Simulation summary

According to r2SCAN meta-GGA, Hf4TaN5 (I4/mmm) has a total magnetic moment of 0.00 μB/formula unit.